Simulation summary

EuNaS$_2$ [R$\bar{3}$m]
functional: r2SCAN+rVV10
remark: the magnetic order is undecided
maximum magnetic moment on an individual atom: 6.30 Bohr magnetons
μ$_{0M}$: 0.75 T
abs(P(E$_F$)): 100 %
E(lowest non-FM order) − E(FM): 3 meV per magnetic atom